{"compound": "V2Ti2O7", "space_group": "Fd-3m", "method": "r2SCAN", "harmonic average of the effective mass of holes over crystal directions [m0]": 2.761}
{"compound": "AgYIn2I6", "space_group": "R3", "method": "PBEsol", "remark": "doubtful", "harmonic average of the effective mass of holes over crystal directions [m0]": 0.982}
{"compound": "AlInS₃", "space_group": "Cmc2₁", "method": "rVV10", "remark": "doubtful", "harmonic average of the effective mass of holes over crystal directions [m0]": 0.865}
{"compound": "BiGaK₂O₄", "space_group": "P2/m", "method": "LDA", "harmonic average of the effective mass of holes over crystal directions [m0]": 0.964}
{"compound": "GeO₅Sc₂", "space_group": "C2/c", "system": "-1% [010] uniaxial strain", "method": "PBEsol", "remark": "doubtful", "harmonic average of the effective mass of holes over crystal directions [m0]": 2.799}
{"compound": "ordered MgPbSe₁.₅Te₀.₅", "space_group": "Cm", "method": "PBEsol", "harmonic average of the effective mass of holes over crystal directions [m0]": 0.252, "Hill-averaged shear modulus G_H [GPa]": 21.25, "VRH-averaged elastic modulus E [GPa]": 52.87, "Poisson's ratio ν_H in the Hill approximation": 0.244, "isotropic aggregate V_P [km/s]": 3.075}
{"compound": "Pb₄SSe₄Sr", "space_group": "Immm", "method": "PBEsol", "harmonic average of the effective mass of holes over crystal directions [m0]": 0.163, "Hill-averaged shear modulus G_H [GPa]": 28.46, "VRH-averaged elastic modulus E [GPa]": 72.47, "highest Γ-point phonon frequency of the simulation cell [cm^-1]": 187.2, "formation energy referenced to the Immm phases of SrPb₄Se₅ and SrPb₄S₅ [meV/atom]": 1.538, "Poisson's ratio ν_H in the Hill approximation": 0.273}
{"compound": "SeTe₂", "space_group": "P6₃mc", "system": "+3% [0001] uniaxial strain", "method": "r²SCAN+D3(BJ)", "remark": "doubtful", "harmonic average of the effective mass of holes over crystal directions [m0]": 0.364}
{"compound": "Ca₃O₄Zn", "space_group": "Pm", "method": "r2SCAN", "remark": "doubtful", "harmonic average of the effective mass of holes over crystal directions [m0]": 1.641}
{"compound": "Br₃CsPd", "space_group": "C2/m", "method": "MVS", "harmonic average of the effective mass of holes over crystal directions [m0]": 2.369}
{"compound": "CdPb₂S₂Se", "space_group": "C2/c", "method": "PBEsol", "remark": "doubtful: it relaxed to a cell whose proportions differ from the given one's by over 8%", "harmonic average of the effective mass of holes over crystal directions [m0]": 0.208, "Hill-averaged shear modulus G_H [GPa]": 26.37, "VRH-averaged elastic modulus E [GPa]": 69.20, "highest Γ-point phonon frequency of the simulation cell [cm^-1]": 232.0, "formation energy referenced to the Immm phases of Pb₂CdS₃ and Pb₂CdSe₃ [meV/atom]": 3.566, "Poisson's ratio ν_H in the Hill approximation": 0.312}
{"compound": "Cd3Se2Te", "space_group": "I-4m2", "method": "vdW-DF-C09", "harmonic average of the effective mass of holes over crystal directions [m0]": 0.138}
{"compound": "LuNaTe₂", "space_group": "R-3m", "method": "WC", "harmonic average of the effective mass of holes over crystal directions [m0]": 0.288}
{"compound": "Pb4MgS3Se2", "space_group": "I4mm", "method": "r2SCAN", "harmonic average of the effective mass of holes over crystal directions [m0]": 0.292}
{"compound": "Cs2La2TeSe3", "space_group": "P3m1", "system": "+2% biaxial strain in the (11-20) plane", "method": "r2SCAN", "harmonic average of the effective mass of holes over crystal directions [m0]": 0.769, "total energy per atom referenced to zero strain [meV/atom]": 5.392, "average in-plane stress (tensile positive) [GPa]": 1.151}
{"compound": "Mg₆SSeTe₄", "space_group": "C2/m", "method": "r²SCAN+rVV10", "harmonic average of the effective mass of holes over crystal directions [m0]": 0.372}
{"compound": "AsBrCa₃Cl₂", "space_group": "P4/mmm", "method": "r2SCAN", "harmonic average of the effective mass of holes over crystal directions [m0]": 0.435, "Hill-averaged shear modulus G_H [GPa]": 27.29, "VRH-averaged elastic modulus E [GPa]": 66.81, "stiffness matrix element C11 [GPa]": 93.71, "stiffness matrix element C12 [GPa]": 11.79}
{"compound": "C₂₂H₈S₆", "space_group": "P-1", "system": "under 1 GPa pressure", "method": "EV93", "harmonic average of the effective mass of holes over crystal directions [m0]": 2.936}
{"compound": "ordered PbS₀.₂Se₀.₄Te₀.₄", "space_group": "R3m", "method": "PBEsol", "remark": "doubtful", "harmonic average of the effective mass of holes over crystal directions [m0]": 0.113}
{"compound": "AlPSSe₃", "space_group": "P1", "method": "r2SCAN", "remark": "doubtful", "harmonic average of the effective mass of holes over crystal directions [m0]": 0.879}
{"compound": "Br₂CsF₄GeRb", "space_group": "I-4m2", "method": "HSE12s", "remark": "doubtful", "harmonic average of the effective mass of holes over crystal directions [m0]": 2.857}
{"compound": "Bi₃CuO₆", "space_group": "P2/m", "method": "r2SCAN", "remark": "doubtful: two programs disagree under PBEsol", "harmonic average of the effective mass of holes over crystal directions [m0]": 2.319}
{"compound": "ordered In₀.₂Ga₀.₈N", "space_group": "Imm2", "method": "r2SCAN", "remark": "doubtful", "harmonic average of the effective mass of holes over crystal directions [m0]": 0.385}
{"compound": "AlLiSe₄Si", "space_group": "I-4", "method": "AM05", "remark": "doubtful", "harmonic average of the effective mass of holes over crystal directions [m0]": 0.608}